We ran r²SCAN on Sc2PSe [P4/mmm] and found that its conventional cell volume is 78.17 Å³, its number of atoms in the cell is 4 and its volume per atom is 19.54 Å³.